{"formula": "Na2MoO4", "sg": "I-42d", "xc": "r²SCAN", "unit-cell volume [Å³]": 468.2, "number of formula units Z": 4}
{"formula": "VNi4Al", "sg": "C2/m", "xc": "BEEF-vdW", "unit-cell volume (Z = 2) [Å³]": 140.3}
{"formula": "Rb2V2HCl5", "sg": "Amm2", "xc": "r2SCAN+U+rVV10", "unit-cell volume (40 atoms) [Å³]": 965.6, "volume per atom [Å³]": 24.14}
{"formula": "UIr6Ge6", "sg": "P6/mmm", "xc": "PBEsol", "remark": "not the ground state", "unit-cell volume [Å³]": 206.2, "number of atoms in the cell": 13}
{"formula": "InAl2P2As", "sg": "Cm", "xc": "PET-OMat-S (machine-learned potential)", "unit-cell volume (Z = 2) [Å³]": 280.7}
{"formula": "Ac4BiO4Br", "sg": "Cmmm", "xc": "r2SCANh", "unit-cell volume (20 atoms) [Å³]": 495.4}
{"formula": "Mn2Mo", "sg": "I4/mmm", "xc": "r²SCAN", "remark": "doubtful", "unit-cell volume [Å³]": 86.86, "number of formula units Z": 2}
{"formula": "Pt2Co3Si4", "sg": "P3m1", "xc": "r²SCAN", "unit-cell volume [Å³]": 122.3, "number of atoms in the cell": 9}
{"formula": "Ti2PdSi2", "sg": "P4/mbm", "xc": "BEEF-vdW", "unit-cell volume (10 atoms) [Å³]": 149.4}
{"formula": "La3Zn9Ga2", "sg": "Immm", "xc": "r²SCAN", "unit-cell volume (28 atoms) [Å³]": 549.1}
{"formula": "SrFe2PbO6", "sg": "P4/mmm", "xc": "PBE", "unit-cell volume [Å³]": 116.0, "number of formula units Z": 1}
{"formula": "Mn4Ta2O9", "sg": "P-3c1", "xc": "r2SCAN+U", "unit-cell volume [Å³]": 352.2, "number of atoms in the cell": 30}
{"formula": "CdSO4", "sg": "P6_222", "xc": "r²SCAN", "unit-cell volume [Å³]": 253.3, "number of atoms in the cell": 18, "volume per atom [Å³]": 14.07}
{"formula": "ZnFe3N4", "sg": "P-43m", "xc": "r²SCAN", "unit-cell volume [Å³]": 87.52, "number of atoms in the cell": 8, "volume per atom [Å³]": 10.94}
{"formula": "Gd2ICl5", "sg": "Pm", "xc": "r²SCAN", "unit-cell volume [Å³]": 231.9, "number of formula units Z": 1}
{"formula": "HfIr2Cu", "sg": "P4/mmm", "xc": "TPSS", "unit-cell volume [Å³]": 59.45, "number of atoms in the cell": 4}
{"formula": "Ge7Se6Te", "sg": "C2/m", "xc": "PET-OMat-S (machine-learned potential)", "unit-cell volume [Å³]": 656.3, "number of formula units Z": 2, "volume per atom [Å³]": 23.44}
{"formula": "In2AlSb3", "sg": "I-4m2", "xc": "PET-OMat-S (machine-learned potential)", "unit-cell volume (Z = 2) [Å³]": 411.3, "volume per atom [Å³]": 34.27}
{"formula": "BSnN2Cl", "sg": "I-4m2", "xc": "r²SCAN", "unit-cell volume (Z = 2) [Å³]": 134.1, "volume per atom [Å³]": 13.41}
{"formula": "AgHg2Ga", "sg": "R3m", "xc": "LDA", "unit-cell volume (hexagonal axes, Z = 3) [Å³]": 230.1}
{"formula": "CuZnO2", "sg": "P4/nmm", "xc": "rev-vdW-DF2", "unit-cell volume [Å³]": 98.76, "number of formula units Z": 2, "volume per atom [Å³]": 12.34}
{"formula": "Y2VAu3", "sg": "R-3m", "xc": "PET-OMat-S (machine-learned potential)", "unit-cell volume (hexagonal axes, 18 atoms) [Å³]": 373.5}
{"formula": "Hf4RhNi", "sg": "F-43m", "xc": "PBE", "unit-cell volume [Å³]": 1802, "number of atoms in the cell": 96}
{"formula": "Ti3Te", "sg": "Pm-3n", "xc": "PET-OMat-S (machine-learned potential)", "unit-cell volume [Å³]": 140.8, "number of formula units Z": 2, "volume per atom [Å³]": 17.61}